First-principles data

CoGaSe8V3 (R3m, no. 160); r²SCAN; effective mass of conduction electrons within the a–b plane 31 m_0
C18H20O8P2Pb (C2, no. 5); r2SCAN+rVV10; electron effective mass me* along the c direction 2.1 m_0; electron effective mass along [010] 5.9 m_0; effective mass of electrons normal to the (100) plane 17 m_0
Cu2GeSe4Sr (Pmn21, no. 31); r2SCAN+rVV10; electron effective mass me* along the c direction 0.15 m_0; electron mass parallel to the a-axis 0.19 m_0; electron effective mass along [010] 0.19 m_0
La3O6Pd (R-3, no. 148); r²SCAN; effective mass of conduction electrons within the a–b plane 19 m_0; electron effective mass me* along the c direction 29 m_0
Ag2Se3Sn (Fdd2, no. 43); r2SCAN+rVV10; electron effective mass me* along the c direction 0.13 m_0; electron effective mass along [010] 0.14 m_0; electron mass parallel to the a-axis 0.19 m_0
HgMn3Cl8 (R-3m); r2SCAN+U+rVV10; effective mass of conduction electrons within the a–b plane 0.45 m_0; electron effective mass me* along the c direction 0.83 m_0
YRhO3 (C2/c); r²SCAN; electron effective mass along a direction 6° from [10−1] 1.4 m_0; electron effective mass along [010] 4.0 m_0; electron effective mass along a direction 9° from [101] 5.0 m_0
CsO7P2Rb3 (C2/m, no. 12); r²SCAN; electron effective mass along a direction 3° from [101] 0.41 m_0; electron effective mass along [010] 0.46 m_0; effective electron mass at 21° to the c direction 0.48 m_0
Na3Nd2DySe6 (C2/m); r2SCAN+rVV10; electron mass parallel to the a-axis 0.45 m_0; electron effective mass along [010] 0.45 m_0; me* (⊥ ab) 0.63 m_0
Cd2SiTe4 (I-42m, no. 121); r2SCAN+rVV10; effective mass of conduction electrons within the a–b plane 0.82 m_0; electron effective mass me* along the c direction 0.93 m_0
CaCl6CrRb2 (I4/mmm, no. 139); r2SCAN+U+rVV10; effective mass of conduction electrons within the a–b plane 1.5 m_0
LaScO2S (P4mm); r²SCAN; effective mass of conduction electrons within the a–b plane 1.0 m_0; electron effective mass me* along the c direction 1.1 m_0
AcB2O6Rh (R-3, no. 148); r²SCAN; effective mass of conduction electrons within the a–b plane 1.8 m_0; electron effective mass me* along the c direction 2.8 m_0
CoCrO4 (Pnma, no. 62); r2SCAN+U; electron effective mass along [010] 2.0 m_0; electron effective mass me* along the c direction 5.2 m_0
Si (Cm, no. 8); r²SCAN; electron effective mass along [010] 0.35 m_0; effective electron mass at 15° to the c direction 0.54 m_0; effective electron mass at 15° to the a* axis 1.3 m_0; vs experiment: Si (phase not stated): electron mass = 0.19 m_e (light electrons (smaller of two masses))
Ca3GaNa3P4 (P63mc, no. 186); r²SCAN; effective mass of conduction electrons within the a–b plane 0.37 m_0; electron effective mass me* along the c direction 0.46 m_0
CdNa2O6Pd2 (C2/m, no. 12); r²SCAN; electron effective mass along [010] 1.7 m_0; me* at 10° from a 1.9 m_0; electron effective mass at 10° from c* 3.5 m_0
RbS3YZn (Cmcm, no. 63); r2SCAN+rVV10; electron mass parallel to the a-axis 0.33 m_0; electron effective mass me* along the c direction 1.4 m_0; electron effective mass along [010] 1.6 m_0
Ca2Ge7O16 (P-4b2, no. 117); r²SCAN; effective mass of conduction electrons within the a–b plane 0.40 m_0; electron effective mass me* along the c direction 0.39 m_0
C17H14FeO3 (P-1, no. 2); r2SCAN+rVV10; electron effective mass at 5° from the normal to the ac plane 7.5 m_0; electron effective mass at 12° from c* 18 m_0
AuBr3K4 (Cmmm, no. 65); r2SCAN+rVV10; electron effective mass me* along the c direction 0.32 m_0; electron effective mass along [010] 1.0 m_0; electron mass parallel to the a-axis 2.4 m_0
Cr2O8PaTi (I-4m2, no. 119); r2SCAN+U; effective mass of conduction electrons within the a–b plane 1.1 m_0; electron effective mass me* along the c direction 1.8 m_0
Ba2CeN4Th (P2/m, no. 10); r²SCAN; electron effective mass along a direction 10° from [10−1] 0.39 m_0; electron effective mass along [010] 0.55 m_0; electron effective mass along a direction 7° from [101] 0.60 m_0
Br7Cs2Mn2Rb (I4/mmm, no. 139); r2SCAN+U+rVV10; effective mass of conduction electrons within the a–b plane 0.33 m_0; electron effective mass me* along the c direction 1.1 m_0
KLiSe3Ti (C2/c, no. 15); r2SCAN+rVV10; electron effective mass along a direction 10° from [10−1] 1.2 m_0; electron effective mass along a direction 12° from [101] 1.6 m_0; electron effective mass along [010] 19 m_0
CuAlGeTe4 (I-4); r2SCAN+rVV10; effective mass of conduction electrons within the a–b plane 0.49 m_0; electron effective mass me* along the c direction 0.33 m_0
NaCu2H3S2O10 (C2/m); r²SCAN; electron effective mass along [010] 11 m_0
La(CN2)F (P21/m); r²SCAN; me* at 2° from a 1.3 m_0; electron effective mass along [010] 1.4 m_0; electron effective mass at 2° from c* 1.9 m_0
F6PoTc (C2/m, no. 12); r2SCAN+rVV10; electron effective mass along [010] 3.1 m_0; me* at 15° from a 20 m_0
Br6HgSn2 (C2/m, no. 12); r2SCAN+rVV10; electron effective mass along [010] 0.96 m_0; electron effective mass along a direction 26° from [101] 1.0 m_0; electron effective mass along a direction 2° from [10−1] 2.2 m_0
TiTa2O6 (P42/mnm); r2SCAN+U; effective mass of conduction electrons within the a–b plane 4.8 m_0; electron effective mass me* along the c direction 1.3 m_0
NaS3SbZn (P21/m, no. 11); r2SCAN+rVV10; effective electron mass at 21° to the a* axis 0.42 m_0; electron effective mass along [010] 0.62 m_0; electron effective mass along a direction 13° from [10−1] 1.3 m_0